- monoclinic YNbO$_{4}$ in #13, temperature: 600 K: r²SCAN a-axis lattice thermal conductivity of a single 100 nm grain 3.1 W/(m K), intragrain lattice thermal conductivity along b for a grain size of 100 nm 2.7 W/(m K), c-axis lattice thermal conductivity of a single 100 nm grain 3.4 W/(m K)
- orthorhombic BaSi2 in Pnma, at 300 K: r²SCAN a-axis lattice thermal conductivity of a single 100 nm grain 0.89 W/(m K), intragrain lattice thermal conductivity along b for a grain size of 100 nm 1.1 W/(m K), c-axis lattice thermal conductivity of a single 100 nm grain 0.96 W/(m K)
- orthorhombic Ba$_{5}$Sb$_{4}$ in #64, temperature: 300 K: r2SCAN+rVV10 a-axis lattice thermal conductivity of a single 100 nm grain 0.71 W/(m K), intragrain lattice thermal conductivity along b for a grain size of 100 nm 0.74 W/(m K), c-axis lattice thermal conductivity of a single 100 nm grain 0.82 W/(m K)
- ZnMnAlS4 in Imma, at 600 K: r²SCAN (remark: metallic, and in good metals electrons carry most of the heat; the lattice part leaves out scattering by electrons, so may be too high) a-axis lattice thermal conductivity of a single 100 nm grain 2.5 W/(m K), intragrain lattice thermal conductivity along b for a grain size of 100 nm 2.8 W/(m K), c-axis lattice thermal conductivity of a single 100 nm grain 2.8 W/(m K)
- tetragonal Zn$_{2}$SnSe$_{4}$ in #121, temperature: 600 K: r2SCAN+rVV10 a-axis lattice thermal conductivity of a single 100 nm grain 1.6 W/(m K), intragrain lattice thermal conductivity along b for a grain size of 100 nm 1.6 W/(m K), c-axis lattice thermal conductivity of a single 100 nm grain 2.3 W/(m K)
- SrAlGeH in P3m1, at 300 K: r²SCAN a-axis lattice thermal conductivity of a single 100 nm grain 6.8 W/(m K), intragrain lattice thermal conductivity along b for a grain size of 100 nm 6.8 W/(m K), c-axis lattice thermal conductivity of a single 100 nm grain 4.5 W/(m K)
- monoclinic In$_{2}$Ti$_{2}$O$_{7}$ in #12, temperature: 300 K: r²SCAN a-axis lattice thermal conductivity of a single 100 nm grain 4.5 W/(m K), intragrain lattice thermal conductivity along b for a grain size of 100 nm 3.7 W/(m K), c-axis lattice thermal conductivity of a single 100 nm grain 3.9 W/(m K)
- monoclinic Tl$_{2}$PbHfS$_{4}$ in #15, temperature: 300 K: r2SCAN+rVV10 a-axis lattice thermal conductivity of a single 100 nm grain 0.67 W/(m K), intragrain lattice thermal conductivity along b for a grain size of 100 nm 0.90 W/(m K), c-axis lattice thermal conductivity of a single 100 nm grain 0.82 W/(m K)
- monoclinic SrP$_{2}$O$_{6}$ in #14, temperature: 600 K: r²SCAN a-axis lattice thermal conductivity of a single 100 nm grain 1.7 W/(m K), intragrain lattice thermal conductivity along b for a grain size of 100 nm 0.85 W/(m K), c-axis lattice thermal conductivity of a single 100 nm grain 0.87 W/(m K)
- monoclinic Mn$_{2}$VO$_{5}$ in #15, temperature: 600 K: r2SCAN+U a-axis lattice thermal conductivity of a single 100 nm grain 2.7 W/(m K), intragrain lattice thermal conductivity along b for a grain size of 100 nm 1.8 W/(m K), c-axis lattice thermal conductivity of a single 100 nm grain 1.9 W/(m K)
- orthorhombic In$_{2}$CrS$_{4}$ in #74, temperature: 300 K: r²SCAN a-axis lattice thermal conductivity of a single 100 nm grain 2.6 W/(m K), intragrain lattice thermal conductivity along b for a grain size of 100 nm 2.8 W/(m K), c-axis lattice thermal conductivity of a single 100 nm grain 2.0 W/(m K)
- tetragonal BaY$_{2}$PdO$_{5}$ in #127, temperature: 600 K: r²SCAN a-axis lattice thermal conductivity of a single 100 nm grain 1.6 W/(m K), intragrain lattice thermal conductivity along b for a grain size of 100 nm 1.6 W/(m K), c-axis lattice thermal conductivity of a single 100 nm grain 2.1 W/(m K)
- K3Cu3As2 in R-3m, at 300 K: r²SCAN a-axis lattice thermal conductivity of a single 100 nm grain 0.61 W/(m K), intragrain lattice thermal conductivity along b for a grain size of 100 nm 0.61 W/(m K), c-axis lattice thermal conductivity of a single 100 nm grain 0.52 W/(m K)
- orthorhombic TlCuHfS$_{3}$ in #63, temperature: 300 K: r²SCAN a-axis lattice thermal conductivity of a single 100 nm grain 2.1 W/(m K), intragrain lattice thermal conductivity along b for a grain size of 100 nm 0.30 W/(m K), c-axis lattice thermal conductivity of a single 100 nm grain 1.8 W/(m K)
- MnV2Se2S2 in C2/m, at 600 K: r²SCAN a-axis lattice thermal conductivity of a single 100 nm grain 1.2 W/(m K), intragrain lattice thermal conductivity along b for a grain size of 100 nm 2.1 W/(m K), c-axis lattice thermal conductivity of a single 100 nm grain 1.7 W/(m K)
- Na2PdC2 in P-3m1, at 300 K: r²SCAN c-axis lattice thermal conductivity of a single 100 nm grain 11 W/(m K)